DFT results

| Crystal | Symmetry | System | Functional | Remark | Result |
|---|---|---|---|---|---|
| monoclinic Ca₈PtIn₂ | C2/m, No. 12 | - | DFT (r2SCAN) | - | elastic constant (C46) 5.9 GPa |
| trigonal Ag₂Ni | P3̄m1, No. 164 | - | SOGGA11 | without LO-TO splitting | highest zone-center phonon 201 cm-1 |
| orthorhombic TaV₂Si₆ | C222, No. 21 | - | DFT (PBEsol) | - | lowest optical phonon at the zone centre (negative if imaginary) 134.8 cm⁻¹; electron-phonon coupling constant λ 0.350; electrons' mean free path at 300 K 5.281 nm |
| C16H12K2O6 | P21/c | F on O's site, site 4e at 0.08 0.66 0.32 | r2SCAN+rVV10 with HSE06 band edges | - | transition level above valence band (+1/0) 2.68 eV; transition level below conduction band (+1/0) 2.02 eV; transition level above valence band (0/-1) 4.68 eV; transition level below conduction band (0/-1) 0.03 eV |
| SnCd3Se2Te2 | R3m | on the lattice of SnGe3Se2Te2 | r2SCAN+rVV10 | - | calculated band gap 0.00 eV |
| NdGa₂ (101̄1) (P6/mmm) deposited on Cu₂CdSiTe₄ (110) (I4̄2m), coincidence cell 2 | - | - | r2SCAN+rVV10 | this method failed a lab check: work of separation | work of separation 1.22 J/m² |
| tetragonal Pd₂AgTl | P4/mmm, No. 123 | - | DFT (r2SCAN) | - | resistivity times mean free path along worst axis 33.4 ×10⁻¹⁶ Ω m² |
| calcium hydride iodide (001) (P4/nmm)/gallium arsenide (100) (F4̄3m) heterointerface | - | - | r2SCAN+rVV10 with HSE06 band edges | - | valence offset (film less substrate) -2.15 eV; conduction offset (film less substrate) 0.457 eV |
| AgAsTeO6 | P-31c | As vacancy | DD-RSH-CAM | further charges may be stable | transition level above valence band (0/-1) 2.05 eV; transition level below conduction band (0/-1) 1.77 eV; transition level above valence band (-1/-2) 2.58 eV; transition level below conduction band (-1/-2) 1.24 eV; transition level above valence band (-2/-3) 3.56 eV; transition level below conduction band (-2/-3) 0.25 eV |
| monoclinic BiSbSTe₂ | C2/m, No. 12 | - | rVV10 | - | calculated band gap 0.00 eV |
| tetragonal Mg₃Hf₂Ru | P4/mmm, No. 123 | - | PET-OMat-S (machine-learned potential) | - | lowest optical phonon at the zone centre (negative if imaginary) 45.37 cm⁻¹ |
| orthorhombic Ba₅P₄ | Pnma, No. 62 | - | r2SCAN+rVV10 | - | nearest neighbours (P–P) 2.30 Å; nearest neighbours (Ba–P) 3.18 Å |
| cubic zinc thioaluminate | Fd3̄m, No. 227 | V_{Al} | r2SCAN with HSE06 band edges | further charges may be stable | unpaired electrons (charge +3) 0.00; unpaired electrons (charge +2) 1; unpaired electrons (charge +1) 0.00; unpaired electrons (charge -1) 0.00; unpaired electrons (charge -2) 1; unpaired electrons (charge -3) 0.00 |
| R32 Ga7Te10(01-12) on R3m BaTiO3(11-20) | - | - | r2SCAN+rVV10 | - | work of separation 0.60 J/m²; shortest distance across 1.82 Å; interface dipole 0.62 eV |
| rhombohedral CaLa₃ZnAl₅Th₄Si₆O₁₀ | R3m, No. 160 | (011̄8)-oriented surface | DFT (r2SCAN) | - | surface energy 0.95 J/m2 |
| orthorhombic KGa | Pnma, No. 62 | - | DFT (r2SCAN) | - | resistivity times mean free path along worst axis 419 ×10⁻¹⁶ Ω m² |